DFT results

Formula & Space group & Case & Functional & Theoretical band gap [eV] \\
\hline
C1 O2 & Pnma & at p = 2 GPa & HSE06+D3 & 8.54 \\